Computed values

monoclinic BaGa2TiO6 in #15; r2SCAN; formation enthalpy -2.62 eV per atom
Zr2Ru5B2P in P4/mbm; r2SCAN; average volume per atom 12.9 Å³ per atom
monoclinic RbEu(SO4)2 in #15; r²SCAN and HSE06; highest infrared-active longitudinal optical mode frequency 1230 cm-1
TiV4W2 in P1; r2SCAN; Ti-3d N(EF) per eV per Ti atom 1.12; V-3d N(EF) per eV per V atom 1.04; W-5d N(EF) per eV per W atom 0.44
orthorhombic LuCuO3 in #62; r²SCAN + spin-orbit coupling; spin-splitting energy ΔE (VB) 0.00 meV; valence-band spin-splitting constant 0.00 eV Å; CB spin splitting 0.00 meV; spin-splitting strength α in the conduction band 0.00 eV Å
Sc11Mg13 in Cmmm; r2SCAN; avg. Bader charge (Sc) 0.88 e; avg. Bader charge (Mg) -0.75 e
monoclinic Ba2YCu5S6 in #12; HSE06 + spin-orbit coupling; equilibrium electron-hole pair density of the undoped crystal at 900 K 1.3e+15 cm^-3
VSe2 in P-6m2; r²SCAN+rVV10; average volume per atom 20.5 Å³ per atom
Na2Pb(SeO4)2 in R-3m; r²SCAN shifted to the HSE06 gap; static refractive index n(0) 1.81; clamped-ion dielectric permittivity ε(∞) 3.28; RI at 589 nm 1.84; zero-frequency electronic birefringence Δn(0) 0.001; 589 nm birefringence 0.001; reciprocal dispersive power 39
BiMgPtO6 in P42nm; r2SCAN; occupation n_2p per O atom 5.0; oxygen 2p band centre (filled states only, Fermi level at zero) -3.13 eV
Ta2C(01-11) (P-3m1)/La2O3(110) (Ia-3); r²SCAN+rVV10; shortest distance across the interface 1.95 Å; interface dipole potential 3.37 eV
orthorhombic Ca2ZnP2 in #36; r2SCAN; me* 0.38 m_0
orthorhombic YAu2Zn4 in #65; r2SCAN; occupation n_4d per Y atom 2.2; yttrium 4d band centre (filled states only, Fermi level at zero) -2.74 eV; occupation n_5d per Au atom 9.7; gold 5d band centre (filled states only, Fermi level at zero) -5.18 eV; occupation n_3d per Zn atom 10; zinc 3d band centre (filled states only, Fermi level at zero) -7.68 eV
Hf2ZnSi in P21/m; r2SCAN; optical reflectivity R at 450 nm 40 %; optical reflectivity R at 550 nm 45 %; optical reflectivity R at 633 nm 46 %; optical reflectivity R at 650 nm 45 %
MoPtGa in Cmmm, -1% uniaxial strain along [100]; r2SCAN; calculated E_gap 0.00 eV
orthorhombic ScZn2Al in #40; r2SCAN; electric field gradient (EFG) Vzz at scandium nuclei 0.91 ×10²¹ V/m²; Sc-site field-gradient asymmetry parameter 0.71; modulus of the scandium nuclear quadrupole coupling e²Qq/h 4.85 MHz; highest nuclear quadrupole resonance frequency of scandium 0.982 MHz; electric field gradient (EFG) Vzz at aluminum nuclei 2.18 ×10²¹ V/m²; Al-site field-gradient asymmetry parameter 0.22